Calculated properties

We ran DFT (r2SCAN) on FeNi5Al6 (Cmmm) and found that its unit cell volume is 282.7 Å³ and its number of atoms in the cell is 24. When Ti2GaN (R3m) is calculated with DFT-PBEsol, the unit cell volume (hexagonal axes, 12 atoms) is 152.0 Å³. We ran DFT (r2SCAN) on tetragonal LaIrGe₃ (I4mm, no. 107) and found that its unit cell volume is 199.9 Å³ and its number of atoms in the cell is 10. We ran DFT (r2SCAN) on rhombohedral FeCo₃Ni (R3m, no. 160) and found that its cell volume V (hexagonal axes) is 164.6 Å³, its number of formula units Z is 3 and its volume per atom is 10.98 Å³. When Ag8SiS6 (Pna21) is calculated with vdW-DF3-opt2 (remark: it relaxed far from the starting structure), the unit cell volume is 1168 Å³ and the number of atoms in the cell is 60. We ran SevenNet-l3i5+D3(BJ) (machine-learned potential) on orthorhombic Cu₂CdSiS₄ (Pmn2₁, no. 31) and found that its cell volume is 299.7 Å³ and its number of atoms in the cell is 16. When RuAgGaAl (F-43m) is calculated with OFR2, the volume of the conventional unit cell (16 atoms) is 229.8 Å³. When trigonal W₄Mo₅Se₆S₃₆ (P3, no. 143) is calculated with HSE06+D3, the unit cell volume (51 atoms) is 1164 Å³ and the volume per atom is 22.83 Å³. We ran DFT (r2SCAN) on hexagonal EuCo₅ (P6/mmm, no. 191) and found that its unit-cell volume (6 atoms) is 85.44 Å³. We ran DFT-PBEsol on cubic La₂VMnS₆ (Fm3̄m, no. 225) (remark: not the ground state) and found that its unit-cell volume is 766.9 Å³, its number of atoms in the cell is 40 and its volume per atom is 19.17 Å³. When tetragonal ScPtIn₂ (I4/mmm, no. 139) is calculated with DFT-PBEsol, the volume of the conventional unit cell (16 atoms) is 317.6 Å³. When rhombohedral Ca₂Rh₃Cd (R3̄m, no. 166) is calculated with rVV10, the unit cell volume (hexagonal axes, Z = 3) is 356.1 Å³. We ran PET-OMat-S (machine-learned potential) on cubic CuZn (Fd3̄m, no. 227) and found that its unit-cell volume (16 atoms) is 207.5 Å³. When cubic NpAl₂ (Fd3̄m, no. 227) is calculated with DFT (r2SCAN), the cell volume V (24 atoms) is 485.0 Å³. We ran DFT (r2SCAN) on Ta12Nb12Sn7C12 (P-6m2) and found that its cell volume V is 650.2 Å³, its number of formula units Z is 1 and its volume per atom is 15.12 Å³. We ran DFT (r2SCAN) on LaLuSe3 (Pnma) and found that its unit cell volume is 550.2 Å³ and its number of formula units Z is 4.